Computed values

GaAlN2 [P4/mmm] by revPBE+D3(BJ) → unit-cell volume 35.07 Å³, number of formula units Z 1